Computed values

PET-OMAD-S (machine-learned potential) gives CsCl-type RhIn a modulus of rigidity (Hill average) of 31.84 GPa, a Young's modulus (Voigt–Reuss–Hill average) of 89.48 GPa, an elastic stiffness coefficient c$_{11}$ of 165.1 GPa, an elastic stiffness coefficient c$_{12}$ of 153.6 GPa, an elastic stiffness coefficient c$_{44}$ of 80.61 GPa and a Poisson's ratio (Voigt–Reuss–Hill average) of 0.405.
PET-MAD-S 1.6 (machine-learned potential) predicts that Ru$_2$CuZn in P4mm, No. 99 has a modulus of rigidity (Hill average) of 81.02 GPa, a Young's modulus (Voigt–Reuss–Hill average) of 211.5 GPa, an elastic stiffness coefficient c$_{11}$ of 326.8 GPa, an elastic stiffness coefficient c$_{12}$ of 80.72 GPa, an elastic stiffness coefficient c$_{13}$ of 161.9 GPa and an elastic stiffness coefficient c$_{33}$ of 188.1 GPa.